Computed values

Ni$_3$Sb$_2$Te$_2$ [C2/m, No. 12]
functional: DFT (r2SCAN)
intraband plasma frequency: 4.51 eV
rms electron group velocity at E$_F$: 5.35 ×10⁵ m/s
interconnect figure of merit ρλ: 14.0 ×10⁻¹⁶ Ω m²
plasma frequency along the direction where it is lowest: 3.13 eV
ħω_p (max): 5.20 eV
ρλ product along the best axis: 10.8 ×10⁻¹⁶ Ω m²

Ba4Mn3HfO12 [R-3m]
functional: r2SCAN+U
incompressibility: 135 GPa

NaMgBiI6 [P312]
functional: DFT-LDA
calculated band-gap energy: 2.50 eV

Rb4YPu3O12 [I4/mmm]
functional: DFT (r2SCAN)
Pu–O nearest-neighbor distance: 2.00 Å
Y–O nearest-neighbor distance: 2.26 Å
Rb–O nearest-neighbor distance: 3.04 Å

Sr$_3$In$_2$Sn$_4$ [C2/m, No. 12]
functional: DFT (r2SCAN)
imaginary part of the interband dielectric function at 0.5 eV: 28
imaginary part of the interband dielectric function at 0.75 eV: 12
imaginary part of the interband dielectric function at 1 eV: 9.9
imaginary part of the interband dielectric function at 1.25 eV: 11
imaginary part of the interband dielectric function at 1.5 eV: 13
imaginary part of the interband dielectric function at 2 eV: 16

Nb2PtPd [I4/mmm]
functional: DFT (PBEsol)
mean atomic volume: 15.8 Å³/atom

BaSrCo$_2$O$_6$ [P$\bar{6}$m2, No. 187]
functional: r2SCAN+U
principal EFG component V$_{zz}$ at the Ba site: 13.3 ×10²¹ V/m²
asymmetry parameter of the electric field gradient at Ba: 0.23
Ba quadrupolar coupling constant C$_Q$ (absolute value): 75.9 MHz
highest nuclear quadrupole resonance frequency of barium: 38.3 MHz
principal EFG component V$_{zz}$ at the Sr site: 5.83 ×10²¹ V/m²
asymmetry parameter of the electric field gradient at Sr: 0.15

Rb$_3$LiSi$_4$ [Pnma, No. 62]
functional: r2SCAN + SOC
spin-splitting energy ΔE (VB): 0.00 meV
valence-band spin-splitting constant: 0.00 eV Å
energy separation of the spin-split conduction bands: 0.00 meV
spin-splitting coefficient α for conduction electrons: 0.00 eV Å